DFT results

| Formula | Symmetry | Case | Functional | Half the trace of the surface stress tensor (tensile positive) [N/m] |
|---|---|---|---|---|
| CaPdF4 | I4/mcm | (100) surface, ending in 2 F over CaPd | r²SCAN | 0.4 |
| Mg2TaN3 | C2/c | (110) surface, ending in MgN over Mg | r²SCAN | -0.5 |